Calculated properties

fluorite-type silicon dioxide; RPA@r2SCAN; total energy with respect to the C2/m structure: 1138 meV per atom